Simulation summary

| Formula | Space group | System | Functional | Remark | Result |
|---|---|---|---|---|---|
| trigonal Ni$_2$In$_3$ | P-3m1 | - | r2SCAN | - | average vibrational frequency of the nickel atoms 159 cm-1; average vibrational frequency of the indium atoms 123 cm-1 |
| (710) monoclinic V$_3$W$_6$Mo$_2$ surface | C2/m | - | r2SCAN | - | electron work function 4.46 eV |
| rhombohedral Th$_3$N$_4$ | R-3m | point defect V$_\text{Th}^{0}$ (4-fold site), 28-atom supercell | r2SCAN | - | average outward movement of the atoms coordinating the defect site 0.273 angstrom; largest displacement magnitude among host-lattice atoms 0.806 angstrom |
| orthorhombic CaCuScTe$_2$S | Cmcm | - | r²SCAN shifted to the HSE06 gap | - | computed energy difference ΔE (absorption onset minus band gap) 0.50 eV; direct-transition absorption onset at α = 10 × 10⁴ cm⁻¹ 2.42 eV; direct optical absorption coefficient α at λ = 589 nm 7.2 per μm; ideal solar cell efficiency for a 0.5 μm thick absorber with direct absorption only 18.6 % |
| Pm-3m TmTl(100) deposited on Ibam Ba$_2$ZnBi$_2$(010) | - | - | r²SCAN+rVV10 | - | shortest distance across the interface 3.23 angstrom; dipole potential step across the interface 0.62 eV |
| orthorhombic RbLa$_2$CuSe$_3$S | Cmcm | - | r²SCAN+rVV10 | - | average volume of rubidium atoms by Bader partitioning 27.6 Å3; average volume of lanthanum atoms by Bader partitioning 21.7 Å3; average volume of copper atoms by Bader partitioning 15.2 Å3; average volume of selenium atoms by Bader partitioning 36.6 Å3; average volume of sulfur atoms by Bader partitioning 30.1 Å3 |
| zinc-blende GaP | F-43m | S on P's site next to a vacancy of Ga | r2SCAN | - | charge-state transition level (0/−1) referenced to the VBM 0.37 eV; charge-state transition level (−1/−2) referenced to the VBM 0.63 eV |
| monoclinic RuPS | P2$_1$/c | point defect As$_\text{S}$ | HSE06 | - | charge-state transition level (+1/−1) referenced to the VBM 0.30 eV; charge-state transition level (+1/−1) under the CBM 0.94 eV |
| C10H10N4 | P21212 | - | r²SCAN+rVV10 | - | effective mass of electrons along the crystallographic c axis 3.4 m_0; electron effective mass along [100] 14 m_0; electron effective mass along the b axis 16 m_0 |
| trigonal MgFeIrO$_6$ | P-31c | - | r²SCAN+U | - | shear modulus μ 87.9 GPa; modulus of elasticity in tension 225 GPa; Poisson coefficient 0.28; crystal density 6.58 g/cc; bulk modulus −V(∂P/∂V) 167 GPa; universal anisotropy index (5G_V/G$_R$ + K$_V$/K$_R$ − 6) 0.18 |
| tetragonal LaCu$_2$Zn$_9$ | I4$_1$/amd | - | r2SCAN | - | La 5d PDOS at E$_F$ (states/eV/La atom) 0.81; La 4f PDOS at E$_F$ (states/eV/La atom) 0.075; Cu 3d PDOS at E$_F$ (states/eV/Cu atom) 0.066; Zn 3d PDOS at E$_F$ (states/eV/Zn atom) 0.005 |
| MnCo | P4/mmm | - | WC | not the ground state | computed band gap E$_g$ 0.00 eV |
| monoclinic TiPt$_3$Al | C2/c | - | r2SCAN | - | perceptual lightness L* 77; colour parameter a* 3; CIE 1976 b* coordinate 2; chroma (C*$_{ab}$) 4 |
| R-3m Bi2GeTe4(0001) on Fm-3m PbF2(111) | - | - | r²SCAN+rVV10 with HSE06 band edges | - | ΔE$_v$ (film relative to the substrate) 2.60 eV; ΔE$_c$ (film relative to the substrate) -2.48 eV |
| tetragonal Al$_4$AsO$_3$ | I4/mmm | - | r2SCAN | - | crystal density 3.555 g/cc; average nearest-neighbor distance 2.006 angstrom; length of lattice vector a 5.088 angstrom; c 8.330 angstrom; O-site bond length averaged over the 6 nearest neighbours 2.364 angstrom |
| orthorhombic SrRhGa$_4$ | Pmma | - | r2SCAN | - | bulk modulus B$_0$ 67 GPa |
| tetragonal KAg$_2$PTe$_4$ | I-42m | - | r2SCAN | - | crystal density 5.097 g/cc; average nearest-neighbor distance 2.693 angstrom; length of lattice vector a 7.384 angstrom; c 9.514 angstrom; mean radius of the first coordination shell around the tellurium site 2.474 angstrom |
| cubic HfNbMoIr | F-43m | - | r2SCAN | - | DOS at E$_F$ with SOC 0.24 per eV per atom |
| MgO | - | Al$_\text{Mg}$-B$_\text{Mg}$ | HSE06 | Al_Mg–B_Mg can rearrange into a lower defect | pairing energy (positive if bound) for Fermi level at the valence band maximum -0.01 eV; pairing energy (positive if bound) for Fermi level in the middle of the gap -0.01 eV; pairing energy (positive if bound) for neutral defects 1.02 eV |
| tetragonal ordered AlAs$_{0.5}$P$_{0.5}$ | P-4m2 | - | r2SCAN | - | bulk modulus B$_0$ 83 GPa |
| CePd2Ga3 | P6/mmm | - | r2SCAN | - | 4s-projected electron count per Ga site in the occupied bands 1.0; centre of gravity of the occupied Ga 4s states with respect to the Fermi energy -6.92 eV; 4p-projected electron count per Ga site in the occupied bands 2.2; centre of gravity of the occupied Ga 4p states with respect to the Fermi energy -3.37 eV |
| tetragonal Fr$_5$CuO$_2$Se | P4/mmm | - | HSE06 | - | computed smallest direct band-gap energy E$_g$,dir 1.55 eV; computed band gap with SOC 1.53 eV; computed minimum direct band gap with spin-orbit coupling 1.56 eV |
| MnSnGeO6 | P42nm | (101) surface, ending in O over GeO, from the bulk band edges | r²SCAN+U | - | E$_{vac}$ − E$_{CBM}$ 6.69 eV |
| (010) monoclinic Zr$_2$Pt$_2$Ga surface | C2/c | 11.2 Å slab | vdW-DF2 | doubtful: it includes the strain energy of another functional's geometry | specific surface energy 1.33 J m-2 |
| tetragonal Zr$_5$Si$_4$ | P4$_1$2$_1$2 | dilute Ir solute | r2SCAN | - | ΔH$_{sol}$(Ir) -0.25 eV; solution energy of Ir at the solubility limit 1.39 eV; Ir solute misfit volume ΔV 2.8 Å3 |
| monoclinic AgGeF$_5$ | C2/c | - | r2SCAN | - | bulk modulus B$_0$ 38 GPa |
| rhombohedral Fr$_4$ZnP$_2$ | R-3m | - | r²SCAN+rVV10 | - | E above hull 0.0 meV per atom; crystal density 5.53 g/cc; heat of formation with spin-orbit effects included -0.474 eV atom⁻¹ |
| TlBa6I5 | C2/m | - | r²SCAN+rVV10 | - | Tl 6s PDOS at E$_F$ (states/eV/Tl atom) 0.002; Tl 6p PDOS at E$_F$ (states/eV/Tl atom) 0.35; Ba 5d PDOS at E$_F$ (states/eV/Ba atom) 0.66; I 5p PDOS at E$_F$ (states/eV/I atom) 0.036 |
| monoclinic MgV$_2$S$_6$ | C2/m | - | PET-OMAD-S (machine-learned potential) | - | Hill shear modulus 18.73 GPa; Young's modulus (Voigt–Reuss–Hill average) 48.21 GPa; maximum zone-centre phonon frequency ω$_{max}$ of the modelled cell 538.5 cm-1; Poisson's ratio (Hill) 0.287; aggregate compressional wave velocity V$_P$ 4.885 km s⁻¹; isotropic aggregate V$_S$ 2.669 km s⁻¹ |
| rhombohedral TlSiP | R3m | - | r2SCAN | - | atomic volume 24.7 Å³ per atom |
| tetragonal Ca$_2$MgNi$_4$As$_3$ | P-4m2 | - | r2SCAN | - | computed band gap E$_g$ 0.00 eV |
| trigonal Ge$_3$Ga$_3$Sb$_3$SeS$_2$ | P31m | +1% strain applied along the [11-20] axis | MACE-MPA-0+D3(BJ) (machine-learned potential) | - | lowest optical-branch frequency at the BZ center (negative for an imaginary mode) 32.52 cm-1 |